First-principles data

| Crystal | Space group | System | Functional | Remark | ρλ along the c-axis [10⁻¹⁶ Ω m²] |
|---|---|---|---|---|---|
| Y2Pt2Te | P-6m2 | - | r2SCAN | doubtful: two programs disagree under PBEsol | 31.21 |
| SrHf2Pt2 | I4/mmm | - | r2SCAN | - | 23.24 |
| Y3Pd2Zn | P4/mmm | - | r2SCAN | - | 23.26 |
| RuPt2AuAl2 | P-4m2 | on the lattice of RuPt2CuAl2 | r2SCAN | - | 47.58 |
| CaLaYAg | P4mm | - | r2SCAN | - | 136.7 |
| BaLuCu2Ge2 | P-3m1 | - | r2SCAN | - | 30.18 |
| LaCo2B2 | I4/mmm | at 6 GPa | PBEsol | - | 9.693 |
| LaNi2P2 | I4/mmm | - | PBEsol | - | 12.46 |
| YCuNiP2 | I-4m2 | on the lattice of CaCuNiP2 | PBEsol | - | 7.977 |
| Sn2AsTe | R-3m | - | r2SCAN | - | 12.62 |
| W2GeSi3 | P4mm | - | r2SCAN | - | 44.34 |